First-principles data

Within PET-OMAD-S (machine-learned potential), tetragonal BaSrHf2O6 (P4/mmm, no. 123) is found to have a unit-cell volume of 140.3 Å³ and a number of formula units Z of 1.
Within r2SCAN+rVV10, trigonal Sc2PBrCl (P3m1, no. 156) is found to have a unit-cell volume of 111.1 Å³ and a number of atoms in the cell of 5.
rhombohedral Bi was studied in PBE, where its unit-cell volume (hexagonal axes) equals 220.6 Å³ and its number of atoms in the cell equals 6.
ScAsO3 (R3m) was studied in PBEsol, where its unit-cell volume (hexagonal axes, 15 atoms) equals 216.1 Å³.
Within PBEsol, rhombohedral Mg2CoZn3 (R-3m, no. 166) is found to have a unit-cell volume (hexagonal axes) of 264.4 Å³, a number of atoms in the cell of 18 and a volume per atom of 14.69 Å³.
rhombohedral WPt2Al4 (R-3m, no. 166) was studied in MACE-MPA-0 (machine-learned potential), where its unit-cell volume (hexagonal axes) equals 327.5 Å³ and its number of formula units Z equals 3.
Within PBEsol, hexagonal HfRhSi (P-62m, no. 189) is found to have a unit-cell volume of 138.3 Å³, a number of atoms in the cell of 9 and a volume per atom of 15.37 Å³.
tetragonal Na2InGaS4 (I-4, no. 82) was studied in MACE-MPA-0 (machine-learned potential), where its unit-cell volume equals 408.0 Å³, its number of atoms in the cell equals 16 and its volume per atom equals 25.50 Å³.